Simulation summary

Task: estimate the r2SCAN with spin–orbit coupling result for Ba2Cu2HfS5 (C2/m, #12) (remark: The undoped crystal's own electrons and holes change the coefficient by 10 μV/K or more up to 10¹⁹ per cm³ at 600 K and up to 10²⁰ at 900 K, and the second set's often at heavier doping and lower temperature too. Those values, of which some even have their sign reversed, hang on the gap, and on giving electrons and holes the same relaxation time. r2SCAN usually makes a gap too narrow. HSE06 gives these bands a gap of 1.07 eV).
Answer: S_undoped(300 K) -160 uV/K, S_undoped(600 K) -125 uV/K and S_undoped(900 K) -112 uV/K

Task: estimate the r2SCAN meta-GGA result for NiMnSe2 (P-3m1, #164) (at 600 K).
Answer: upper cut-off frequency enclosing 50% of the integrated spectral thermal conductivity κ(ω) for 100 nm grains 90 cm^-1 and upper cut-off frequency enclosing 90% of the integrated spectral thermal conductivity κ(ω) for 100 nm grains 153 cm^-1

Q: What does DFT (PBEsol) give for Cu2ZnSiS3Se (Cm)?
A: The m_h* (harmonic average over directions) is 0.450 mₑ, the Hill shear modulus is 35.38 GPa, the isotropic Young's modulus in the Voigt–Reuss–Hill (VRH) scheme is 93.45 GPa, the Poisson's ratio (Voigt–Reuss–Hill average) is 0.321 and the isotropic aggregate V_P is 5.462 km s⁻¹.

Task: estimate the r2SCAN+rVV10 result for CdGe5Br12 (C2/m).
Answer: energy above hull (E_hull) 15 meV atom⁻¹, cohesive energy E_c 2.82 eV/atom and ρ_calc 4.55 g/cc

Q: What does r2SCAN meta-GGA give for K3CoO2 (Pnma, #62)?
A: The K/G is 2.85, the longitudinal speed of sound is 4.00 km s⁻¹, the shear sound velocity is 1.95 km s⁻¹, the average sound speed v_avg is 2.20 km s⁻¹, the Debye temperature is 236 K and the κ_min is 0.57 W/(m·K).

Task: estimate the r2SCAN+rVV10 result for SrCd2As2 (P-3m1) (at 300 K).
Answer: κ_ph 3.2 W/(m·K), lattice thermal conductivity without isotope scattering 3.3 W/(m·K), lattice contribution to the thermal conductivity with 100 nm grains 2.0 W/(m·K), lattice component of thermal diffusivity 2.1 mm²/s, volumetric specific heat at constant volume 1.58 MJ/(m³ K) and heat-capacity-weighted anharmonic linewidth-to-frequency ratio in percent 2.9

Q: What does isotropic Eliashberg theory in r2SCAN give for V2RuSi (Pma2) (spin-orbit: if heavy)?
A: The T_c from the isotropic Eliashberg equations using r2SCAN with any SOC correction applied is 0.8 K.

Task: estimate the r2SCAN meta-GGA result for Y2AgGa (Fm-3m, #225).
Answer: interband ε_2 at 3 eV 12 and interband ε_2 at 5 eV 4.6

Q: What does r2SCAN+rVV10 give for Sr6SbAs2I3 (C2/m)?
A: The magnitude of e²qQ/h at the As site is 28.4 MHz and the position of the highest-frequency peak in the arsenic NQR spectrum is 14.2 MHz.

Q: What does r2SCAN+DMFT at 600 K with no U on the anions, paramagnetic, at long wavelengths give for MgMnTe2 (P-4m2, #115)?
A: The zero-frequency electronic refractive index n(0) within DMFT is 2.26.

Q: What does r2SCAN+rVV10 give for Cd2Al2Se5 (P21)?
A: The number of 4d electrons per cadmium atom in filled states is 10, the cadmium 4d band centre (filled states only, valence band top at zero) is -7.76 eV, the number of 3p electrons per aluminum atom in filled states is 1.7, the number of 4p electrons per selenium atom in filled states is 4.8 and the selenium 4p band centre (filled states only, valence band top at zero) is -2.00 eV.

Task: estimate the r2SCAN meta-GGA result for Mg3Fe3O8 (R-3m).
Answer: T_C 376 K, mean-field ordering temperature 557 K, θ_CW -432 K and width of the magnon spectrum 135 meV

Task: estimate the r2SCAN meta-GGA result for LaMgAg2In2 (P-3m1, #164) (on the lattice of SrMgAg2In2).
Answer: density of electronic states g(E) within roughly 0.2 eV on either side of the Fermi level 0.568 states/eV per atom, polarization-averaged intraband plasma energy 4.671 eV, basal-plane Drude plasma energy ħω_p 4.952 eV, intraband plasma frequency ω_p (E ∥ c) 4.052 eV, ρ × λ (directional average) 14.48 10⁻¹⁶ Ω m² and in-plane ρλ product 13.22 10⁻¹⁶ Ω m²

Task: estimate the r2SCAN with hybrid band edges result for GaN covered by a-Ga0.6Be0.4O0.79N0.34 (remark: a learned potential made the glass).
Answer: hole injection barrier 0.38 eV

Task: estimate the r2SCAN meta-GGA result for Y2Ru2O7 pyrochlore (-1.5% uniaxial strain along [001]).
Answer: calculated electronic band gap 0.0 eV

Task: estimate the HSE06 hybrid DFT result for Cu2Ga2SeS3 (20-1) (C2, #5) (terminated by Cu over S, from the bulk band edges).
Answer: surface ionization potential (IP) 5.8 eV

Task: estimate the r2SCAN meta-GGA result for Sr2GaSbS5 (Cmc21, #36).
Answer: magnitude of e²qQ/h at the Sb site 228 MHz and position of the highest-frequency peak in the antimony NQR spectrum 68.4 MHz

Task: estimate the r2SCAN meta-GGA result for MgIn3Ga2 (C2/m).
Answer: interband ε_2 at 3 eV 8.0 and interband ε_2 at 5 eV 1.6

Q: What does r2SCAN+rVV10 give for Ba2VSe4 (P21/m, #11)?
A: The root-mean-square displacement of barium atoms along a at 298 K is 0.127 Å, the u_rms(Ba) along b at 298 K is 0.130 Å, the square root of the c-axis mean-square displacement (MSD) of Ba at 298 K is 0.108 Å, the root-mean-square displacement of vanadium atoms along a at 298 K is 0.108 Å, the u_rms(V) along b at 298 K is 0.112 Å and the square root of the c-axis mean-square displacement (MSD) of V at 298 K is 0.104 Å.

Task: estimate the r2SCAN+rVV10 result for TlPH2Se2 (C2/m, #12).
Answer: average Tl Bader charge 0.59 e, average P Bader charge 1.45 e, average H Bader charge -0.52 e and average Se Bader charge -0.50 e

Q: What does r2SCAN meta-GGA give for Ti2WP2 (P4/mbm, #127)?
A: The electric field gradient V_zz at P is 4.21 ×10²¹ V/m² and the asymmetry parameter of the electric field gradient at P is 0.05.

Task: estimate the DFT (PBEsol) result for ScPd2Cu (I4/mmm) (remark: doubtful).
Answer: intraband plasma frequency ω_p (E ∥ c) 5.952 eV

Q: What does r2SCAN+rVV10 with HSE06 band edges give for Te on Sb's site in ScSbSe3 (R3m) (in the growth that favours it most) (remark: further charges may be stable)?
A: The formation energy (charge +1, Fermi level at VBM) is 0.40 eV, the formation energy (charge -1, Fermi level at VBM) is 1.16 eV, the formation energy (charge -2, Fermi level at VBM) is 1.56 eV and the formation energy (charge -3, Fermi level at VBM) is 1.70 eV.

Task: estimate the HSE06 hybrid DFT result for Sr3Ag2Zn2P4 (P-3m1, #164).
Answer: calculated electronic band gap 0.0 eV